First-principles data

compound, space group, theory, result
trigonal MgLaCuP₂, P3m1, r²SCAN, volume of the unit cell (5 atoms) 103.1 Å³
Sr3Ga2O6, I4/mmm, r²SCAN, unit-cell volume 299.0 Å³; number of atoms in the cell 22; volume per atom 13.59 Å³
rhombohedral RbLaF₄, R3̄m, MACE-MPA-0+D3(BJ) (machine-learned potential), "volume of the unit cell (hexagonal axes, 18 atoms) 349.8 Å³"
cubic MgIn₃, Pm3̄m, MACE-MPA-0 (machine-learned potential), conventional cell volume 100.5 Å³; number of atoms in the cell 4; volume per atom 25.13 Å³
Ra4S3O, C2/m, r²SCAN, conventional cell volume 514.3 Å³; number of formula units Z 2
La2RuRhGe4, Pm, PET-OMat-S (machine-learned potential), unit-cell volume 166.3 Å³; number of atoms in the cell 8; volume per atom 20.78 Å³
rhombohedral PbInSeI, R3m, r2SCAN+rVV10, unit cell volume (hexagonal axes) 412.3 Å³; number of formula units Z 3
cubic zinc thiogallate (ZnGa₂S₄), Fd3̄m, PET-OMat-S (machine-learned potential), unit cell volume (Z = 8) 1073 Å³
Ir11Zn6B5, Pmm2, r²SCAN, unit cell volume 273.0 Å³; number of formula units Z 1; volume per atom 12.41 Å³
monoclinic La₄AsPBr₄, C2/m, r2SCAN+D3(BJ), unit cell volume 639.3 Å³; number of atoms in the cell 20
AgCu2, Cmcm, r²SCAN, unit cell volume (12 atoms) 161.6 Å³
tetragonal HfZr₄C₄O, I4/mmm, PBEsol, unit cell volume 249.9 Å³; number of atoms in the cell 20; volume per atom 12.49 Å³
Pd4Al, I4/m, EAM (force field), volume of the unit cell (Z = 2) 150.8 Å³
Ti2HfCN2, I4mm, PBEsol, conventional cell volume (Z = 2) 123.7 Å³; volume per atom 10.31 Å³
hexagonal VSn₂, P6₄22, PBEsol, cell volume V (Z = 3) 171.4 Å³
cubic TiAgCu₄, F4̄3m, r2SCAN-L, conventional cell volume 322.6 Å³; number of atoms in the cell 24
tetragonal Zr₄VNi₄P₄, I4/m, r²SCAN, volume of the unit cell 368.4 Å³; number of atoms in the cell 26
trigonal HgReCl₆, P312, r2SCAN+rVV10, cell volume (Z = 1) 211.4 Å³
monoclinic La₂O₂(C₄O₄), C2/m, r2SCAN+rVV10, volume of the conventional unit cell 349.9 Å³; number of atoms in the cell 24
triclinic MgSnF₄, P1̄, r²SCAN, cell volume V 160.3 Å³; number of atoms in the cell 12; volume per atom 13.36 Å³
trigonal Pb₃Zn₅S₈, P3m1, r²SCAN, conventional cell volume 387.7 Å³; number of formula units Z 1
Sc2InN3, P-3m1, MACE-MPA-0 (machine-learned potential), cell volume V (Z = 1) 72.02 Å³; volume per atom 12.00 Å³
orthorhombic ZrCoGe, Pnma, r²SCAN, cell volume V (12 atoms) 187.3 Å³
ZnSbSe2I, C2/m, r²SCAN, conventional cell volume (20 atoms) 542.0 Å³